Computed values

According to r2SCAN+rVV10, triclinic C₁₄H₁₆F₂N₂O₃ (P1̄, no. 2) has an electron effective mass of 11.00 m₀. According to r2SCAN+rVV10, monoclinic C₄H₈CuN₂O₄ (P2₁/c, no. 14) has an electron effective mass of 23.00 m₀. At the DFT (r2SCAN) level, rhombohedral Cd₂LiNaCl₆ (R3, no. 146) shows an electron effective mass of 0.46 m₀. At the HSE06+D3(BJ) level, monoclinic InSiTe₂S (C2, no. 5) shows an electron effective mass of 0.32 m₀.